First-principles data

Task: estimate the r2SCAN result for a-Ni52B40P8 (remark: a learned potential made the glass; this method failed its lab check).
Answer: sum of electronic and vibrational thermal conductivities at 300 K 4.48 W/(m K), κe at 300 K 3.75 W/(m K) and vibrational thermal conductivity κ_vib (300 K) 0.73 W/(m K)

Q: What does r2SCAN give for W68Ta21Si11 metallic glass (remark: a learned potential made the glass; this method failed its lab check)?
A: The sum of electronic and vibrational thermal conductivities at 300 K is 5.13 W/(m K), the κe at 300 K is 4.58 W/(m K) and the vibrational thermal conductivity κ_vib (300 K) is 0.55 W/(m K).